First-principles data

Ta2WB2 (P4/mbm) by BEEF-vdW → formation energy -0.7 eV per atom
Pb₂GeSn (R3̄m, No. 166) by PBEsol → formation energy 0.2 eV per atom
Sc2ZrGa4 (I4/mmm) by r2SCAN → formation energy -0.6 eV per atom
Mn3Cr3O8 (C2/m) by r²SCAN+U → formation energy -2.3 eV per atom
KNaHg2Br6 (R-3) by r²SCAN+rVV10 → formation energy -1.0 eV per atom
Rh₃P₂ (P4̄m2, No. 115) by HSE06 → formation energy -0.9 eV per atom
TaSc₈ (I4/mmm, No. 139) by r2SCAN → formation energy 0.1 eV per atom
Al₄GaInN₃P₃ (Cm, No. 8) by r2SCAN → formation energy -0.7 eV per atom
GaIn₂As₃ (Immm, No. 71) by r2SCAN → formation energy -0.1 eV per atom
Ba2DyCu4O8 (Cmmm) by r2SCAN → formation energy -1.9 eV per atom
orthorhombic Sb₂S₃ by rVV10 → formation energy -0.4 eV per atom; vs observed: formation enthalpy = -35.7 kcal/mol (291 K)
Sb₄Te₃ (R3̄m, No. 166) by r²SCAN+rVV10 → formation energy -0.1 eV per atom